Task: estimate the r²SCAN result for CaMg2Ag4 (space group I4/mmm).
Answer: cell volume (14 atoms) 283.8 Å³